Simulation summary

crystal  symmetry  functional  remark  result
hexagonal CaClHO  P63mc, #186  r2SCAN+rVV10  -  volume of the conventional unit cell 124.7 Å³; number of atoms in the cell 8; volume per atom 15.59 Å³
tetragonal Ca2RhRu3Si4  P-4m2, #115  r2SCAN  -  unit cell volume 168.0 Å³; number of formula units Z 1
orthorhombic Ca3Ge4La3  Amm2, #38  r2SCAN  -  cell volume 557.8 Å³; number of atoms in the cell 20
tetragonal ordered K0.5Li0.5MnAs  P4/nmm, #129  r2SCAN  -  cell volume (12 atoms) 257.0 Å³
hexagonal InTi5  P-62m, #189  r2SCAN  -  conventional cell volume (Z = 1) 107.6 Å³
AlB2-type Al2Th  -  r2SCAN  -  volume of the unit cell 70.35 Å³; number of formula units Z 1; volume per atom 23.45 Å³
monoclinic AlAs3Ga5N2P  Pm, #6  PET-MAD-S 1.6 (machine-learned potential)  -  volume of the conventional unit cell 217.6 Å³; number of formula units Z 1; volume per atom 18.14 Å³
FeO  Fm-3m  AM05  -  conventional cell volume (Z = 4) 74.32 Å³
trigonal CrIrO6Tl  P312, #149  SOGGA  doubtful  cell volume V (Z = 1) 105.7 Å³
theta-CuGa2  -  r2SCAN  -  unit cell volume (Z = 1) 45.63 Å³; volume per atom 15.21 Å³
orthorhombic O3PdRa2  Immm, #71  PET-MAD-S 1.6 (machine-learned potential)  -  cell volume 223.7 Å³; number of formula units Z 2
tetragonal Cd2Te3Zn  I-4m2, #119  LDA  -  unit cell volume (12 atoms) 375.8 Å³
In2AlGaAs3Sb  Pm  PBEsol  -  cell volume V 215.0 Å³; number of formula units Z 1
cubic AlMg3  Pm-3m, #221  r2SCAN  -  conventional cell volume (Z = 1) 82.12 Å³
CoWSb2  P63/mmc  SOGGA11  -  cell volume 152.4 Å³; number of atoms in the cell 8; volume per atom 19.06 Å³
tetragonal PdRhSb2Sr  P4/nmm, #129  r2SCAN  -  unit-cell volume 228.4 Å³; number of formula units Z 2